Crystal, Space group, Theory, Remark, Magnetic moment [μB per formula unit]
Mo3ThRb2O12, C2/c, r2SCANh, -, 0.00
Fe7CoB4, Cmm2, PBEsol, another spin order may be lower, 12.27
CaY7Ge8Te24, R3, r2SCAN+rVV10, -, 0.00
VZr2Te4, C2/m, r²SCAN, other calculations of this phase find no net moment, 1.97
dimolybdenum trisulfide, P2_1/m, r2SCAN+rVV10, the magnetic order is undecided, 0.17
CsB4C2N3, C2/c, r²SCAN, -, 0.00
VCsIO6, P312, r²SCAN, -, 0.00
tin(II) sulfide, P2_13, r2SCAN+rVV10, -, 0.00
BiSn8Zn7As16, I-4, HSEsol, -, 0.00
B-tantala, C2/c, r²SCAN, -, 0.00
Mn4MgS6, R-3, PBE, -, 0.39
InSr2Ge, P2_1/m, r2SCAN+rVV10, -, 0.00
YbOHCl, P6_3mc, r2SCAN+rVV10, -, 0.00
TiBaK2S4, I-42m, r2SCAN+rVV10, -, 0.00
V2TaC, C222_1, r²SCAN, -, 0.00
NpGd2O6, Immm, r2SCAN+U, the magnetic order is undecided, 15.00